First-principles data

We ran B1WC on Cu$_2$HfSe$_2$S (space group P2$_1$/m) (remark: doubtful: it includes the strain energy of another functional's geometry) and found that its ΔE$_{mix}$ vs. P21/m Cu$_2$HfS$_3$ and P21/m Cu$_2$HfSe$_3$ is -4.312 meV atom⁻¹.